{"formula": "Ru7Pt", "sg": "Fmm2", "case": "-2% uniaxial strain along [010]", "xc": "WC", "density of states within about 0.2 eV of the Fermi level [states/eV per atom]": 0.870}
{"formula": "Ba₂Ag₂NiO₂Se₂", "sg": "I4/mmm, no. 139", "xc": "r2SCAN meta-GGA", "highest mode slope [cm-1/GPa]": 6.4, "highest mode Gruneisen parameter": 1.17, "least Gruneisen parameter of modes from 50 cm-1": 0.71, "bulk modulus [GPa]": 65}
{"formula": "Ca2TaVO6", "sg": "P-1", "xc": "r²SCAN+U", "energy above hull [meV/atom]": 17, "density [g/cm³]": 5.77, "formation energy with spin-orbit coupling [eV/atom]": -3.223}
{"formula": "Pr₃AsS₅Cl₂", "sg": "Cc, no. 9", "case": "evaluated at temperature T = 300 K", "xc": "r2SCAN meta-GGA", "lattice thermal conductivity [W/(m K)]": 1.1, "isotopically pure lattice thermal conductivity [W/(m K)]": 1.1, "lattice thermal conductivity in 100 nm grains [W/(m K)]": 0.82, "lattice thermal diffusivity [mm²/s]": 0.70, "isochoric heat capacity [MJ/(m³ K)]": 1.56, "heat capacity weighted anharmonic linewidth percent of frequency": 2.5}
{"formula": "TiSi2O6", "sg": "C2/c", "xc": "GW (G0W0@r²SCAN)", "calculated least direct gap [eV]": 6.37, "quasiparticle weight at valence top": 0.77, "quasiparticle weight at conduction bottom": 0.74}
{"formula": "RuBiAs", "sg": "P2₁/c, no. 14", "xc": "r2SCAN meta-GGA", "bulk modulus [GPa]": 111}
{"formula": "RbHoSe₂ (0001)/CuInSe₂ (110)", "xc": "r²SCAN+rVV10 with HSE06 band edges", "remark": "4f levels left out", "valence offset (film less substrate) [eV]": 1.06, "conduction offset (film less substrate) [eV]": 2.89}
{"formula": "LiCl2", "sg": "P-1", "case": "(100) surface, 17.5 Å film", "xc": "r2SCAN meta-GGA", "calculated smallest direct gap [eV]": 3.031}